At the r2SCAN+rVV10 with HSE06 band edges level, a face-centered cubic Au(111)/monoclinic Ba2TiO4(10-1) stack (remark: this method failed a lab check: a barrier's change between two metals on one substrate) shows an n-SBH of 3.13 eV and a p-SBH of 2.64 eV. According to r2SCAN with HSE06 band edges, Mg on a CdTe(110) substrate (remark: this method failed a lab check: a barrier's change between two contacts on one III–V crystal; this method failed a lab check: a barrier's change between two nitrides or other such compounds on Si or Ge) has an n-SBH of -0.136 eV and a p-SBH of 1.38 eV. Experimentally, Mg on CdTe has a Schottky barrier for electrons of 0.4 eV (low-resistivity n-type). At the r2SCAN+rVV10 with HSE06 band edges level, a cubic RuAl(110)/zinc-blende BN(110) stack (remark: this method failed a lab check: a barrier's change between two metals on one substrate) shows an n-SBH of 3.32 eV and a p-SBH of 2.48 eV. At the r2SCAN with HSE06 band edges level, TiAl on a 3C-SiC(110) substrate (remark: this method failed its lab check) shows an n-SBH of 0.40 eV and a p-SBH of 1.82 eV. According to r2SCAN+rVV10 with HSE06 band edges, a cubic ScAl3(110)/chalcopyrite AgAlTe2(101) stack (remark: this method failed a lab check: a barrier's change between two metals on one substrate) has an n-SBH of 0.84 eV and a p-SBH of 1.13 eV. At the r2SCAN+rVV10 with HSE06 band edges level, Pm-3n W(111) on P-3m1 BaMg2Sb2(0001) (remark: this method failed a lab check: a barrier's change between two metals on one substrate) shows an n-SBH of 0.06 eV and a p-SBH of 1.11 eV. According to r2SCAN with HSE06 band edges, Zr on SiGe(110) has an n-SBH of 0.667 eV and a p-SBH of 0.367 eV. At the r2SCAN+rVV10 with HSE06 band edges level, a TaN(10-10) [P-6m2]/B1 MgO(100) stack (remark: this method failed a lab check: a barrier's change between two metals on one substrate) shows an n-SBH of 3.71 eV and a p-SBH of 2.98 eV. At the r2SCAN+rVV10 with HSE06 band edges level, Cu3Au(111) on SiO2(001) (α-cristobalite structure) shows an n-SBH of 3.56 eV. At the r2SCAN with HSE06 band edges level, Re on AlGaN2(0001) (remark: this method failed its lab check) shows an n-SBH of 1.91 eV and a p-SBH of 2.28 eV. At the r2SCAN+rVV10 with HSE06 band edges level, a hexagonal YSi2(10-10)/tetragonal BaZrN2(001) stack (remark: this method failed a lab check: a barrier's change between two metals on one substrate) shows an n-SBH of 0.00776 eV and a p-SBH of 1.98 eV. At the r2SCAN with HSE06 band edges level, Nb3Au on a ZnTe(110) substrate (remark: this method failed its lab check) shows an n-SBH of 0.95 eV and a p-SBH of 1.01 eV. At the r2SCAN+rVV10 with HSE06 band edges level, a face-centered cubic Au(111)/tetragonal Ca2ZnN2(001) stack (remark: this method failed a lab check: a barrier's change between two metals on one substrate) shows an n-SBH of 1.27 eV and a p-SBH of 0.324 eV. According to r2SCAN+rVV10 with HSE06 band edges, an Os(0001)/tetragonal zirconia-structured ZrO2(001) stack has an n-SBH of 1.94 eV. At the r2SCAN+rVV10 with HSE06 band edges level, a rhombohedral Bi(01-12)/orthorhombic Ag2GeS3(110) stack (remark: this method failed a lab check: a barrier's change between two metals on one substrate) shows an n-SBH of 0.61 eV and a p-SBH of 1.01 eV. At the r2SCAN+rVV10 with HSE06 band edges level, a tetragonal TiAlN2(001) [rock salt (100)]/orthorhombic Gd3GaO6(110) stack (remark: this method failed a lab check: a barrier's change between two metals on one substrate; 4f levels left out) shows an n-SBH of 0.458 eV and a p-SBH of 4.87 eV. At the r2SCAN with HSE06 band edges level, BaSi6 on a Ga2AsP(001) substrate (remark: this method failed its lab check) shows an n-SBH of 1.42 eV and a p-SBH of 0.39 eV. At the r2SCAN+rVV10 with HSE06 band edges level, an inverse perovskite Ti3InN(110)/hexagonal MoS2(0001) stack (remark: this method failed a lab check: a barrier's change between two metals on one substrate) shows an n-SBH of 0.706 eV and a p-SBH of 0.740 eV. According to r2SCAN with HSE06 band edges, VPt3 on an O-terminated diamond(110) substrate (remark: this method failed its lab check) has an n-SBH of 3.39 eV and a p-SBH of 1.90 eV. According to r2SCAN+rVV10 with HSE06 band edges, a cubic Ir(110)/orthorhombic Ag2SO4(111) stack (remark: this method failed a lab check: a barrier's change between two metals on one substrate) has an n-SBH of 1.19 eV and a p-SBH of 1.97 eV. At the r2SCAN+rVV10 with HSE06 band edges level, a tetragonal WSi2(001)/cubic BaSnO3(100) stack (remark: this method failed a lab check: a barrier's change between two metals on one substrate) shows an n-SBH of -0.59 eV and a p-SBH of 3.18 eV. According to r2SCAN with hybrid band edges, 1L MoTe2 with an amorphous Hf0.6Sc0.4O1.8 overlayer (remark: a learned potential made the glass; this method failed its lab check) has a CBM of Hf0.6Sc0.4O1.8 relative to MoTe2 of 2.076 eV and a VBM of MoTe2 relative to Hf0.6Sc0.4O1.8 of 2.625 eV. According to r2SCAN+rVV10 with HSE06 band edges, Fm-3m Au(111) on I41/amd YPO4(110) (remark: this method failed a lab check: a barrier's change between two metals on one substrate) has an n-SBH of 3.86 eV and a p-SBH of 4.01 eV. At the r2SCAN with HSE06 band edges level, Al on SiGe(110) shows an n-SBH of 0.813 eV and a p-SBH of 0.222 eV. At the r2SCAN+rVV10 with HSE06 band edges level, a Pt(111)/Sb2O3(100) stack shows an n-SBH of 1.72 eV. According to r2SCAN+rVV10 with HSE06 band edges, a delafossite PtCoO2(0001)/cubic CoAl2O4(111) stack (remark: this method failed a lab check: a barrier's change between two metals on one substrate) has an n-SBH of 3.54 eV and a p-SBH of 1.55 eV. According to r2SCAN+rVV10 with HSE06 band edges, 1L ZrS3 on a PtTe electrode (remark: this method failed a lab check: a barrier's change between two contacts, against spectra) has an n-SBH of 0.264 eV and a p-SBH of 1.76 eV. According to r2SCAN+rVV10 with HSE06 band edges, a cubic ScPt3(100)/tetragonal PrOCl(001) stack (remark: this method failed a lab check: a barrier's change between two metals on one substrate; 4f levels left out) has an n-SBH of 2.38 eV and a p-SBH of 3.52 eV. At the r2SCAN+rVV10 with HSE06 band edges level, a 3C-Ag(111)/wolframite-type ZnWO4(010) stack (remark: this method failed a lab check: a barrier's change between two metals on one substrate) shows an n-SBH of 0.595 eV and a p-SBH of 3.75 eV. According to r2SCAN+rVV10 with HSE06 band edges, Imm2 Cu2GeTe3(010) on P21/m TiS3(001) (remark: this method failed a lab check: a barrier's change between two metals on one substrate) has an n-SBH of 0.30 eV and a p-SBH of 0.78 eV. According to r2SCAN+rVV10 with HSE06 band edges, Fd-3m TiW(110) [bcc (110)] on F-43m ZnTe(110) (remark: this method failed a lab check: a barrier's change between two metals on one substrate) has an n-SBH of 0.532 eV and a p-SBH of 1.50 eV. At the r2SCAN with HSE06 band edges level, HfGa3 on a SiGe(110) substrate (remark: this method failed its lab check) shows an n-SBH of 0.67 eV and a p-SBH of 0.37 eV.